When trigonal Cd1 Cr1 I1 O6 (P-31c) is calculated with DFT-r2SCAN, the average electron effective mass is 0.46 m₀.
When orthorhombic S1 Se1 Te1 Zn3 (Imm2) (+1.5% uniaxial strain along [010]) is calculated with DFT-PBEsol, the average electron effective mass is 0.10 m₀.
We ran DFT-r2SCAN on rhombohedral K1 Ni2 Se3 (R-3m) and found that its average electron effective mass is 0.38 m₀.
We ran DFT-r2SCAN on Na3Bi2ScO6 (C2/m) and found that its average electron effective mass is 1.20 m₀.
When monoclinic thorium titanate (C2/c) is calculated with DFT-r2SCAN, the average electron effective mass is 5.10 m₀.
We ran DFT (LDA) on cubic Ge1 Ir1 Li1 Zr1 (F-43m) and found that its average electron effective mass is 0.46 m₀.
We ran r2SCAN+rVV10 on monoclinic C10H10FeN12O2 (P21/c) and found that its average electron effective mass is 2.40 m₀.
When monoclinic Ag1 Cl2 F4 Fr1 Sn1 (C2) (+1.6% biaxial strain in the (001) plane, other dimensions held) is calculated with DFT-r2SCAN, the average electron effective mass is 0.62 m₀.
We ran DFT-r2SCAN on triclinic Li4 O4 Tc1 (P-1) and found that its average electron effective mass is 22.00 m₀.
We ran DFT-r2SCAN on rhombohedral Ir2 Na3 O6 (R-3) and found that its average electron effective mass is 4.00 m₀.
We ran r2SCAN+U+rVV10 on monoclinic F6 Mn1 Sn2 (C2/c) and found that its average electron effective mass is 1.00 m₀.
When rhombohedral B1 Be2 Br2 K1 O3 (R32) is calculated with DFT-PBEsol, the average electron effective mass is 0.42 m₀.
We ran SCAN on monoclinic C12H12S4 (P21/c) (at 6 GPa) and found that its average electron effective mass is 4.33 m₀.
We ran AM05 on cubic Cs1 Na2 Sb1 (Fm-3m) (remark: doubtful) and found that its average electron effective mass is 0.08 m₀.
We ran DFT-PBEsol on trigonal Ag1 Lu1 Mo2 O8 (P-3m1) (remark: doubtful) and found that its average electron effective mass is 2.09 m₀.
We ran DFT-r2SCAN on monoclinic Ac1 Bi1 O6 Sr2 (P21/c) and found that its average electron effective mass is 0.66 m₀.
We ran r2SCAN+rVV10 on rhombohedral Cl3 Ge1 Li1 (R3m) and found that its average electron effective mass is 1.00 m₀.
When rhombohedral Np1 Rb1 S1 Se1 (R3m) is calculated with r2SCAN+rVV10, the average electron effective mass is 0.61 m₀.
We ran DFT-PBEsol on triclinic magnesium pyrovanadate (P-1) (remark: doubtful) and found that its average electron effective mass is 5.27 m₀.
We ran r2SCAN+rVV10 on CH7ClCuN2O6 (Pnma) and found that its average electron effective mass is 11.00 m₀.
When orthorhombic Ba5 O2 P2 (Ima2) is calculated with r2SCAN+rVV10, the average electron effective mass is 0.43 m₀.
When rhombohedral Eu1 I8 Pb3 (R-3m) is calculated with r2SCAN+rVV10, the average electron effective mass is 0.42 m₀.
We ran DFT-r2SCAN on monoclinic Ba1 Gd1 Li1 S3 (C2/m) and found that its average electron effective mass is 0.47 m₀.
We ran HSE06 + spin-orbit coupling on monoclinic Cu2 Hg1 Se1 Sn1 Te3 (Cm) and found that its average electron effective mass is 0.17 m₀.
When rhombohedral Cd2 S3 Se1 Zn2 (R3m) is calculated with DFT-r2SCAN, the average electron effective mass is 0.16 m₀.
We ran r2SCAN+rVV10 on monoclinic I8 La2 Sn1 (C2/m) and found that its average electron effective mass is 2.00 m₀.
When KNaAl2H8 (R-3m) is calculated with DFT-r2SCAN, the average electron effective mass is 0.59 m₀.
We ran r2SCAN+U+rVV10 on hexagonal Br9 Cr2 Cs3 (P63/mmc) and found that its average electron effective mass is 3.60 m₀.
We ran DFT-r2SCAN on monoclinic H8 K1 N4 Y1 (C2/c) and found that its average electron effective mass is 0.50 m₀.
We ran DFT-r2SCAN on cubic O6 Sc3 Y1 (Ia-3) and found that its average electron effective mass is 1.10 m₀.
When triclinic C6H4F4Br2N2 (P-1) is calculated with r2SCAN+D3(BJ)-ATM (remark: doubtful), the average electron effective mass is 5.72 m₀.
We ran DFT-r2SCAN on orthorhombic Bi1 Cs1 O5 Ra2 (Immm) and found that its average electron effective mass is 0.60 m₀.